We ran r2SCAN+U on MgCo2(PO4)2F2 in P-1 and found that its Co 3d PDOS per atom integrated over occupied states is 6.7, its VBM-referenced center of mass of the occupied Co 3d partial DOS is -4.94 eV, its P 3p PDOS per atom integrated over occupied states is 1.0, its VBM-referenced center of mass of the occupied P 3p partial DOS is -5.03 eV, its O 2p PDOS per atom integrated over occupied states is 5.1 and its VBM-referenced center of mass of the occupied O 2p partial DOS is -2.90 eV.

We ran r2SCAN+rVV10 on orthorhombic C₄H₆N₄O₂ in Cmcm, orthorhombic and found that its C 2p PDOS per atom integrated over occupied states is 2.1, its VBM-referenced center of mass of the occupied C 2p partial DOS is -6.25 eV, its H 1s PDOS per atom integrated over occupied states is 0.6, its VBM-referenced center of mass of the occupied H 1s partial DOS is -7.27 eV, its O 2p PDOS per atom integrated over occupied states is 4.7 and its VBM-referenced center of mass of the occupied O 2p partial DOS is -3.18 eV.

We ran r2SCAN on tetragonal Zn₂Ir₂Co₂TaHf in P4̄m2, tetragonal and found that its Ir 5d PDOS per atom integrated over occupied states is 8.1, its occupied Ir 5d band center relative to the Fermi level is -3.21 eV, its Zn 3d PDOS per atom integrated over occupied states is 9.9 and its occupied Zn 3d band center relative to the Fermi level is -7.11 eV.

When YPd5In2 in I4/mmm is calculated with r2SCAN, the In 5p PDOS per atom integrated over occupied states is 2.1 and the occupied In 5p band center relative to the Fermi level is -3.85 eV.

When WPd6Cu5 in Cmmm is calculated with r2SCAN, the W 5d PDOS per atom integrated over occupied states is 4.7, the occupied W 5d band center relative to the Fermi level is -3.76 eV, the Pd 4d PDOS per atom integrated over occupied states is 9.3, the occupied Pd 4d band center relative to the Fermi level is -3.39 eV, the Cu 3d PDOS per atom integrated over occupied states is 9.8 and the occupied Cu 3d band center relative to the Fermi level is -2.52 eV.

When trigonal PtThAs in P3m1, trigonal is calculated with r2SCAN, the As 4s PDOS per atom integrated over occupied states is 1.5, the occupied As 4s band center relative to the Fermi level is -12.09 eV, the As 4p PDOS per atom integrated over occupied states is 3.6 and the occupied As 4p band center relative to the Fermi level is -4.24 eV.

We ran r2SCAN on orthorhombic ZnTiZr₄ in Cmmm, orthorhombic and found that its Zr 4d PDOS per atom integrated over occupied states is 3.2, its occupied Zr 4d band center relative to the Fermi level is -1.36 eV, its Ti 3d PDOS per atom integrated over occupied states is 2.9, its occupied Ti 3d band center relative to the Fermi level is -1.12 eV, its Zn 3d PDOS per atom integrated over occupied states is 9.9 and its occupied Zn 3d band center relative to the Fermi level is -7.02 eV.

We ran r2SCAN+U on Mg2MnSnO6 in R3 and found that its Mn 3d PDOS per atom integrated over occupied states is 4.8, its VBM-referenced center of mass of the occupied Mn 3d partial DOS is -3.48 eV, its Sn 5s PDOS per atom integrated over occupied states is 0.6, its VBM-referenced center of mass of the occupied Sn 5s partial DOS is -6.36 eV, its Sn 5p PDOS per atom integrated over occupied states is 0.9 and its VBM-referenced center of mass of the occupied Sn 5p partial DOS is -3.83 eV.

When C8H10Br3Cu2NO2 in P-1 is calculated with r2SCAN+rVV10, the C 2p PDOS per atom integrated over occupied states is 2.5, the VBM-referenced center of mass of the occupied C 2p partial DOS is -7.22 eV, the O 2p PDOS per atom integrated over occupied states is 4.3, the VBM-referenced center of mass of the occupied O 2p partial DOS is -6.03 eV, the Br 4p PDOS per atom integrated over occupied states is 5.6 and the VBM-referenced center of mass of the occupied Br 4p partial DOS is -3.55 eV.

We ran r2SCAN on monoclinic CsAsO₃ in P2₁/c, monoclinic and found that its Cs 5p PDOS per atom integrated over occupied states is 6.0, its VBM-referenced center of mass of the occupied Cs 5p partial DOS is -5.54 eV, its As 4s PDOS per atom integrated over occupied states is 0.5, its VBM-referenced center of mass of the occupied As 4s partial DOS is -8.01 eV, its As 4p PDOS per atom integrated over occupied states is 1.3 and its VBM-referenced center of mass of the occupied As 4p partial DOS is -4.17 eV.

When cubic IrLuRa₂O₆ in Fm3̄m, cubic is calculated with r2SCAN, the O 2p PDOS per atom integrated over occupied states is 5.1 and the occupied O 2p band center relative to the Fermi level is -3.52 eV.

When orthorhombic TiNaRbS₃ in Cmcm, orthorhombic is calculated with r2SCAN+rVV10, the Rb 4p PDOS per atom integrated over occupied states is 6.0, the VBM-referenced center of mass of the occupied Rb 4p partial DOS is -10.27 eV, the Ti 3d PDOS per atom integrated over occupied states is 2.6, the S 3p PDOS per atom integrated over occupied states is 4.9 and the VBM-referenced center of mass of the occupied S 3p partial DOS is -1.74 eV.